Computed values

| Compound | Space group | System | Theory | Remark | Result | experimental value |
|---|---|---|---|---|---|---|
| orthorhombic K$_{3}$NaPo$_{2}$ | Ibam | - | r2SCAN+rVV10 | - | calculated energy gap 1.78 eV | - |
| orthorhombic Y$_{3}$Sc$_{4}$Pd$_{4}$ | Immm | - | r2SCAN meta-GGA | - | absorption cross section per unit volume of a small sphere in water from 400 to 700 nm 23 μm²/μm³; absorption cross section per unit volume of a small sphere in water from 700 to 1350 nm 6.1 μm²/μm³ | - |
| tetragonal VTiCN | I4$_{1}$md | - | PBEsol+DMFT | - | largest local d moment surviving at long times in the paramagnet 0.282 μ_B; max. instantaneous d moment 1.766 μ_B; mass enhancement m*/m 1.298 | - |
| monoclinic Rh$_{8}$Pt$_{3}$ | C2/m | - | r2SCAN meta-GGA | - | atomic volume 14.1 Å^3/atom | - |
| MoRe3C2 | P-6m2 | (10-12) surface | r2SCAN meta-GGA | - | surface energy γ 3.73 J/m^2 | - |
| beta-MgMoO$_{4}$ | - | F-for-O substitution, Wyckoff site 8j, x = 0.14, y = 0.36, z = 0.61, optimal growth conditions for forming the defect | r2SCAN with HSE06 band edges | further charges may be stable | formation energy at the VBM for charge state +1 -2.06 eV; formation energy at the VBM for charge state 0 1.45 eV | - |
| witherite (BaCO3) | Pnma | - | GW (G₀W₀@r2SCAN) | - | calculated direct band gap 7.77 eV; quasiparticle residue at the top of the valence band 0.80; Z factor at the conduction band edge 0.86; calculated electronic band gap E$_{g}$ with SOC included 7.77 eV; calculated minimum vertical band gap in the presence of SOC 7.77 eV | - |
| monoclinic Ba$_{2}$CaSb$_{2}$ | P2$_{1}$/c | - | r2SCAN+rVV10 shifted to the HSE06 gap | - | refractive index n for 589 nm light polarised at 47° to the c axis 3.52; refractive index along the b axis at 589 nm 3.58; n (λ = 589 nm, E at 41° to a) 3.59 | - |
| AgClF | P41 | - | HSE06 hybrid DFT | - | calculated direct band gap 1.75 eV | - |
| tetragonal MnGaAlSe$_{4}$ | I$\bar{4}$ | - | r2SCAN+rVV10 | - | unsigned quadrupole coupling constant (QCC) of Ga 2.59 MHz; highest ν$_{NQR}$(Ga) 1.30 MHz; EFG tensor eigenvalue V$_{zz}$ for Al -0.138 ×10²¹ V/m²; η$_{Q}$(Al) 0.03; unsigned quadrupole coupling constant (QCC) of Al 0.489 MHz; highest ν$_{NQR}$(Al) 0.147 MHz | - |
| orthorhombic Mn$_{2}$Fe$_{4}$CoNi$_{5}$ | Pmm2 | - | DFT (PBEsol) | - | lattice constant a 2.449 angstrom; length of lattice vector b 3.516 angstrom; unit cell dimension c 14.73 angstrom; theoretical density 8.978 g/cm^3; mean distance to the closest neighbouring atom 2.429 angstrom; average bond length from Ni to its 12 closest atoms 2.466 angstrom | - |
| rhombohedral Pb$_{2}$HfZrO$_{6}$ | R3 | - | r2SCAN meta-GGA | - | shear elastic modulus 59 GPa; elastic modulus (E) 145 GPa | - |
| Mo3As | Pm-3n | (211) surface | r2SCAN meta-GGA | - | surface energy γ 1.90 J/m^2 | - |
| monoclinic BaIr$_{2}$Ge$_{2}$ | P2$_{1}$/c | - | r2SCAN meta-GGA | - | EFG tensor eigenvalue V$_{zz}$ for Ba 8.89 ×10²¹ V/m²; η$_{Q}$(Ba) 0.88; unsigned quadrupole coupling constant (QCC) of Ba 50.7 MHz; highest ν$_{NQR}$(Ba) 28.4 MHz | - |
| Tl4CaMn3F12 | Im-3m | - | r2SCAN+U | - | hull distance 12 meV atom⁻¹; theoretical density 6.56 g/cm^3; spin-orbit-corrected formation energy per atom -2.711 eV/atom | - |
| orthorhombic OsSi$_{2}$ | Cmce | - | WC | - | calculated largest energy gap near the Fermi level 0.702 eV; calculated gap between the highest occupied and lowest unoccupied levels 0.702 eV | band gap 1.4 eV (β-FeSi2 type, orthorhombic, 300 K, indirect) |
| MnSn | P6/mmm | (10-11) surface, 7.4 Å film | r2SCAN meta-GGA | - | vacuum work function 4.32 eV | - |
| tetragonal SrY$_{2}$S$_{4}$ | I$\bar{4}$2d | - | r2SCAN meta-GGA | - | electron effective mass 1.20 m0 | - |
| In5Al3N8 | Pm | neutral In-on-Al antisite (site 2 of 2), 32-atom cell | DFT (PBEsol) | - | calculated largest energy gap near the Fermi level 0.687 eV; calculated gap between the highest occupied and lowest unoccupied levels 0.687 eV | - |
| orthorhombic BaGaF$_{5}$ | P2$_{1}$2$_{1}$2$_{1}$ | - | r2SCAN meta-GGA | - | stiffness matrix element C$_{44}$ 24.8 GPa; stiffness matrix element C$_{55}$ 24.5 GPa; stiffness matrix element C$_{66}$ 40.3 GPa | - |
| La2NiN2 | I4/mmm | - | r2SCAN meta-GGA | - | stiffness matrix element C$_{11}$ 201 GPa; stiffness matrix element C$_{12}$ 75.3 GPa; stiffness matrix element C$_{13}$ 65.5 GPa; stiffness matrix element C$_{33}$ 253 GPa; stiffness matrix element C$_{44}$ 35.3 GPa; stiffness matrix element C$_{66}$ 69.6 GPa | - |
| KCe3S6 | P21/m | - | HSE06 hybrid DFT | - | size of the largest magnetic moment inside any cerium atomic sphere 0.96 μ_B | - |
| orthorhombic MnBPO | Pmc2$_{1}$ | - | r2SCAN+U and HSE06 | - | low-frequency dielectric constant 15.6 | - |
| monoclinic Tl$_{2}$CaIrO$_{6}$ | P2$_{1}$/c | - | r2SCAN meta-GGA | - | Tl 6s electron count per atom (filled states) 1.1; E$_{F}$-referenced center of mass of the occupied Tl 6s partial DOS -5.42 eV; Tl 6p electron count per atom (filled states) 0.7; E$_{F}$-referenced center of mass of the occupied Tl 6p partial DOS -4.22 eV; Ir 5d electron count per atom (filled states) 6.4; E$_{F}$-referenced center of mass of the occupied Ir 5d partial DOS -4.17 eV | - |